Simulation summary

We ran r2SCAN+D3 on ZrNI (P2_1/m, monoclinic) and found that its unit cell volume (12 atoms) is 285.2 Å³. We ran r²SCAN on GaAl5V4 (P-1, triclinic) and found that its cell volume V is 143.2 Å³, its number of formula units Z is 1 and its volume per atom is 14.32 Å³.